compound, space group, system, experimental value, method, remark, result
bixbyite In2O3, Ia-3, Mg_In–Mg_In complex, -, hybrid DFT (HSE06), the host may rearrange around Mg_In–Mg_In(+1); the host may rearrange around Mg_In(+1), binding energy (> 0 is attractive) for Mg_In (q = 0) + Mg_In (q = +1) ⇌ (Mg_In–Mg_In) (q = +1) 1.48 eV
C8H14O6, P21, -, -, r2SCAN+rVV10 shifted to the HSE06 gap, -, long-wavelength limit of the optical refractive index n∞ 1.58; electronic part of the relative permittivity (εel) 2.50; real refractive index (589 nm) 1.59; double refraction at long wavelengths 0.008; birefringence value (Δn) at λ = 589 nm 0.009; Abbe number Vd 79
(1 1 0) C12H12HoNaO12 surface, C2221, "terminated by 2 H (out of H2O), with O (out of H2O) and H beneath, from the bulk band edges", -, hybrid DFT (HSE06), 4f levels left out, surface electron affinity χ 3.22 eV
Zr2Ga3Al3, Pmmm, -, -, DFT (r2SCAN), -, Vzz(Zr) -0.21 ×10²¹ V/m²; zirconium electric field gradient (EFG) asymmetry parameter 0.99; modulus of the zirconium nuclear quadrupole coupling e²Qq/h 0.877 MHz; maximum zirconium nuclear quadrupole resonance (NQR) frequency 0.232 MHz
Ag2S2O7, P-1, -, -, DFT (r2SCAN), -, number of 4d electrons per silver atom in filled states 9.9; Ag 4d-band center vs. VBM (occupied states) -0.91 eV; number of 3p electrons per sulfur atom in filled states 1.1; S 3p-band center vs. VBM (occupied states) -6.79 eV; number of 2p electrons per oxygen atom in filled states 4.7; O 2p-band center vs. VBM (occupied states) -4.02 eV
Mg7ZnO8, Cm, "neutral O vacancy (site 2 of 8), 32-atom cell, from the pure elements", -, hybrid DFT (HSE06), -, formation energy 5.62 eV
C9H12BNO4, P21, -, -, r2SCAN+rVV10, -, modulus of the nitrogen nuclear quadrupole coupling e²Qq/h 1.18 MHz; maximum nitrogen nuclear quadrupole resonance (NQR) frequency 0.998 MHz
LiScS2, P-3m1, -, -, PET-OMat-S+D3(BJ) (machine-learned potential), -, mean κ_lat (T = 300 K) 6.369 W/(m K); κ_lat ⊥ c at 300 K 8.015 W/(m K); κL along the c axis at 300 K 3.076 W/(m K); direction-averaged lattice contribution to the thermal conductivity at 300 K with every element isotopically pure 6.441 W/(m K)
NbMnPt2, P4/mmm, -, -, DFT (r2SCAN), -, formation enthalpy -0.62 eV atom⁻¹
C13H14N2O3, P-1, -, -, hybrid DFT (HSE06), -, calculated band-gap energy 3.11 eV
CdTe, R-3m, -, "CdTe (F-43m): density 5.85 g/cm³ (polycrystal, hot-pressed); CdTe (ZnS type, F-43m): cohesive energy 99 kcal/mol (atomization enthalpy at 298 K, thermochemical cycle); CdTe (zincblende, F-43m): formation enthalpy -22.1 kcal/mol", r2SCAN+rVV10, -, E_hull 118 meV/atom; cohesive energy (E_coh) 2.32 eV atom⁻¹; theoretical density 5.41 g/cm3; E_form (SOC) -0.391 eV atom⁻¹
Zn4As2P, Fd-3m, -, -, DFT (r2SCAN), -, plasma frequency 3.10 eV; RMS Fermi velocity 4.36 ×10⁵ m/s; electrical resistivity times electron MFP 24.3 ×10⁻¹⁶ Ω m²
K2Fe(SO4)2·6H2O, P21/c, -, -, r2SCAN+U, -, E_VBM − E_VBM(opposite spin) 1.35 eV; E_CBM(opposite spin) − E_CBM 0.01 eV
film of Ta2B (001) on LaOF (001), -, -, -, r2SCAN+rVV10, -, smallest cross-interface atomic separation 2.09 Å; interface dipole potential 1.12 eV
V8Ga2C3N3, P-3m1, -, -, DFT (r2SCAN), -, volume per atom 10.4 Å³/atom
FePdAu, I4mm, -, -, DFT (r2SCAN), -, magnetic moment at the Fe site 3.30 μB; magnetic moment at the Pd site 0.28 μB; magnetic moment at the Au site 0.05 μB
KAs2Se4, P-1, -, -, r2SCAN+rVV10 shifted to the HSE06 gap, -, "n(589 nm) at 28° from the b axis 3.03; n (λ = 589 nm, E at 44° to c) 3.91; n(589 nm) at 31° from the a axis 4.61"
K2Cd2OSe2, C2/m, -, -, r2SCAN+rVV10, -, phonon free energy at 50 K 25 meV/atom; phonon free energy at 100 K 19 meV/atom; phonon free energy at 200 K -6 meV/atom; phonon free energy at 298 K -42 meV/atom; phonon free energy at 600 K -196 meV/atom; phonon free energy at 1000 K -460 meV/atom
CrZrVO6, P42nm, -, -, hybrid DFT (HSE06), -, max abs(m) in Cr atomic spheres 2.39 μB; max abs(m) in V atomic spheres 0.11 μB
Sr4ScTi3O12, Im-3m, -, -, DFT (r2SCAN), -, 450 nm reflectance 17 %; 550 nm reflectance 14 %; 633 nm reflectance 13 %; 650 nm reflectance 12 %
Hg5Te4Se, R3m, -, -, HSE06 + spin-orbit coupling, -, intrinsic Seebeck coefficient at 300 K with DOS scattering -72 μV/K; intrinsic Seebeck coefficient at 600 K with DOS scattering -102 μV/K; intrinsic Seebeck coefficient at 900 K with DOS scattering -94 μV/K
MnPt4Al3, R-3m, -, -, DFT (r2SCAN), -, width of the hyperbolic region 0.00 eV; interband ε2 averaged over 800–2500 nm 39
Cs2Te3, Cmc21, -, -, r2SCAN and r2SCAN+rVV10, -, static dielectric constant ε0 10.4
CaCuTeF, P4/nmm, p-type transport, -, r2SCAN + spin-orbit coupling, -, Seebeck coefficient S at T = 900 K and doping concentration 1e+18 cm⁻³ 692 μV/K; Seebeck coefficient S at T = 900 K and doping concentration 1e+19 cm⁻³ 494 μV/K; Seebeck coefficient S at T = 900 K and doping concentration 1e+20 cm⁻³ 303 μV/K; Seebeck coefficient S at T = 900 K and doping concentration 1e+21 cm⁻³ 138 μV/K